Calculated properties

Sc₅Ga₄ [C2/m] by r2SCAN → elastic constant (C11) 131 GPa, elastic constant (C12) 56.4 GPa, elastic constant (C13) 41.8 GPa, elastic constant (C22) 129 GPa, elastic constant (C23) 60.0 GPa, elastic constant (C33) 140 GPa
Hf4MnRu3 [Pmmm] by r2SCAN → plasma frequency 4.48 eV, rms Fermi velocity 6.41 ×10⁵ m/s, resistivity times mean free path 16.8 ×10⁻¹⁶ Ω m², lowest plasma frequency 3.97 eV, highest plasma frequency 4.76 eV, resistivity times mean free path along best axis 14.8 ×10⁻¹⁶ Ω m²
CaAl₂SiO₆ [Cc], boron-for-silicon substitution by r2SCAN with HSE06 band edges → emission width at 300 K (electron capture at charge 0) 0.76 eV
MoSi [P4/nmm] by r2SCAN → plasma frequency 3.82 eV, rms Fermi velocity 5.23 ×10⁵ m/s, resistivity times mean free path 18.3 ×10⁻¹⁶ Ω m², lowest plasma frequency 3.46 eV, highest plasma frequency 4.00 eV, resistivity times mean free path along best axis 16.9 ×10⁻¹⁶ Ω m²
Y₂CuTe [Cmcm] by r2SCAN+rVV10 → shear modulus 34.1 GPa, Young's modulus 87.8 GPa, Poisson ratio 0.29, density 6.08 g/cm³, hydrostatic bulk modulus 68.4 GPa, universal anisotropy index 0.90
Ti2GaAl [P4/mmm] by r2SCAN → formation energy -0.49 eV/atom
YGaAl [P6₃/mmc] by r2SCAN → net magnetic moment 0.00 μB/atom
Zr₆RhGe₂ [P6̄2m] by r2SCAN → states at the Fermi level 1.17 per eV per atom